Formula; Symmetry; System; Theory; Four-phonon contribution to the total scattering of heat-carrying phonons at 300 K (r2SCAN+U) [%]; r2SCAN+U BTE phonon MFP at 50% thermal conductivity accumulation at 300 K [nm]
MnFeO2; P-4m2; temperature: 300; r²SCAN+U; 18; 25.9